DFT results

DFT (r2SCAN) predicts that an isolated O solute atom in Hf4ZnN3 (#194) has a N-site substitutional solution enthalpy of O of -4.55 eV, a heat of solution of oxygen on the nitrogen sublattice at the solubility limit of 0.96 eV and a volume change per O atom substituting for N of 0.5 Å³.